Computed values

crystal  space group  case  functional  remark  result
amorphous Ge36Se31Sb18Si15  -  -  r2SCAN+rVV10  a learned potential made the glass; this method failed its lab check; its conductivities tend to be low  k_AF (T = 300 K) 0.187 W/(m·K); thermal diffusivity α at room temperature 0.132 mm²/s
Sc6PtTe2  P31m  -  r2SCAN+SOC  -  electronic density of states near the Fermi level (within about 0.4 eV) 0.987 states/eV per atom
distrontium copper trioxide (Sr2CuO3)  Immm  +1% uniaxial deformation along [001]  r2SCAN+rVV10  -  electronic density of states near the Fermi level (within about 0.2 eV) 0.117 states/eV per atom; strain energy 0.847 meV per atom; σ (uniaxial, tension positive) 1.845 GPa
VW2Mo  Immm  -  r²SCAN  -  3d orbital population per V atom (occupied states) 3.8; E_F-referenced center of mass of the occupied V 3d partial DOS -1.82 eV; 5d orbital population per W atom (occupied states) 5.0; E_F-referenced center of mass of the occupied W 5d partial DOS -2.77 eV; 4d orbital population per Mo atom (occupied states) 5.3; E_F-referenced center of mass of the occupied Mo 4d partial DOS -2.57 eV